Computed values

ordered Si0.25Ge0.75O2 (P-4, no. 81), ε_biax = +1.2% in the (001) plane by hybrid DFT (HSE06) (remark: without LO-TO splitting) -> highest optical phonon frequency at Γ 1066 1/cm
Hf2CrPt9 (P4/mmm) by DFT (r2SCAN) -> saturation magnetisation μ_0M_s 0.20 T, spin polarization at EF 42 %
yttrium aluminum oxide YAlO3 (Pnma, no. 62), (001) facet, 10.3 Å thick by hybrid DFT (HSE06) -> average nearest-neighbor distance ⟨dNN⟩ 1.946 angstrom, film thickness measured between the outermost atomic centers 9.533 angstrom, minimum nearest-neighbour distance 1.796 angstrom
Cd3ZnSe4 (P-43m) by hybrid DFT (HSE06) -> theoretical direct gap Eg,dir 1.701 eV
MgAg5 intermetallic (C2/m, no. 12) by DFT (r2SCAN) -> cell volume per atom 17.4 Å3/atom
RuLa2PN (P4/nmm, no. 129) by DFT (r2SCAN) -> distance between the nearest lanthanum and nitrogen atoms 2.33 angstrom, distance between the nearest ruthenium and phosphorus atoms 2.34 angstrom
nickel ruthenium phosphide NiRu3P4 (Pm, no. 6) by DFT (r2SCAN) -> elastic constant C44 95.3 GPa, elastic constant C55 96.4 GPa, elastic constant C66 81.4 GPa, elastic constant C15 4.8 GPa, elastic constant C25 12.3 GPa, elastic constant C35 -6.6 GPa
perovskite TiYO3 by DFT (r2SCAN) -> energy required to separate the solid into free neutral atoms 7.00 eV per atom
Sc4RhZn intermetallic (F-43m, no. 216) by DFT (r2SCAN) -> magnetization M 0.00 μB per atom
cobalt silicide Co5Si (Pmmn, no. 59) by DFT (r2SCAN) -> closest Co–Co contact distance 2.45 angstrom, distance between the nearest cobalt and silicon atoms 2.46 angstrom
indium gallium fluoride In2GaF5 (I4mm, no. 107) by r2SCAN+rVV10 -> valence-band separation Ev1 − Ev2 0.58 eV
Sc4Ti3O12 (P-1) by DFT (r2SCAN) -> κL along a at 300 K (BTE, r2SCAN) 3.39 W m⁻¹ K⁻¹, b-axis lattice thermal conductivity at 300 K from the Boltzmann transport equation with r2SCAN 3.15 W m⁻¹ K⁻¹, lattice thermal conductivity along the c axis at 300 K (BTE, r2SCAN) 2.99 W m⁻¹ K⁻¹, mean free path above which phonons carry half of the heat at 300 K (Boltzmann transport, r²SCAN) 22.4 nm, κL (avg., isotopically pure, 300 K, r2SCAN-BTE) 3.26 W m⁻¹ K⁻¹, Γ_4ph/Γ_total of heat-carrying phonons at 300 K (r2SCAN, BTE) 10.3 %